Computed values

* Sc6SnGe2Se3 (C2/m): r²SCAN states at the Fermi level per eV per atom of its element (Sc 3d) 0.28, states at the Fermi level per eV per atom of its element (Sn 5s) 0.001, states at the Fermi level per eV per atom of its element (Sn 5p) 0.30, states at the Fermi level per eV per atom of its element (Ge 4s) 0.001, states at the Fermi level per eV per atom of its element (Ge 4p) 0.13, states at the Fermi level per eV per atom of its element (Se 4p) 0.041